DFT results

r2SCAN+rVV10 gives LaY6Te8 (space group Fm-3m) a real part of the dielectric constant at a wavelength of 633 nm of 2.7 and an ε″(633 nm) of 2.1.
DFT-r2SCAN gives HfMoSb4 (space group Cm) a real part of the dielectric constant at a wavelength of 633 nm of 15 and an ε″(633 nm) of 26.
DFT-r2SCAN gives YSnS (space group P4/nmm) a real part of the dielectric constant at a wavelength of 633 nm of 1.0 and an ε″(633 nm) of 4.8.
DFT-r2SCAN gives TaNi2Ru (space group I4/mmm) a real part of the dielectric constant at a wavelength of 633 nm of 7.6 and an ε″(633 nm) of 29.